crystal & symmetry & case & method & remark & result & lab value \\
\hline
orthorhombic CaCl2 & No. 58 & - & r2SCAN+rVV10 & - & shear modulus 13.7 GPa; Young's modulus 35.3 GPa; Poisson ratio 0.29; density 2.24 g/cm³; hydrostatic bulk modulus 28.1 GPa; universal anisotropy index 1.9 & density 2.152 g/cm³ (hydrophilite, given as specific gravity) \\
Na4PuO4(OH)3·2H2O & P-1 & - & r²SCAN & - & hole mass (at 14° from b) 26 m_e; hole mass (at 18° from [1−1−1]) 49 m_e & - \\
Pr5C2Cl9 & P-1 & - & HSE & 4f levels left out & calculated band gap 2.24 eV & - \\
Ni2SeS & P21/m & - & r2SCAN+rVV10 & - & density 6.15 g/cm³; energy above competing phases 17 meV/atom; cohesive energy 4.32 eV/atom; states at Fermi level 0.50 per eV per atom & - \\
monoclinic NiCu3Ga2 & No. 12 & - & r²SCAN & - & mean Bader charge (Ni) -0.33 e; mean Bader charge (Cu) -0.04 e; mean Bader charge (Ga) 0.23 e & - \\
orthorhombic CsNaHgS2 & No. 67 & - & r2SCAN+rVV10 & - & elastic constant (C11) 31.8 GPa; elastic constant (C12) 8.4 GPa; elastic constant (C13) 14.0 GPa; elastic constant (C22) 37.6 GPa; elastic constant (C23) 15.8 GPa; elastic constant (C33) 34.2 GPa & - \\
SrTiTeO6 & P-31c & - & r²SCAN & - & bulk over shear modulus 2.18; longitudinal sound speed 5.91 km/s; transverse sound speed 3.16 km/s; mean sound speed 3.52 km/s; Debye temperature 436 K; minimum lattice thermal conductivity 1.2 W/(m K) & - \\
orthorhombic HgCd2Sn2Te5 & No. 44 & at the lattice parameters of HgPb2Sn2Te5 & GGA-PBEsol & - & lowest optical phonon at the zone centre (negative if imaginary) 13.68 cm⁻¹ & - \\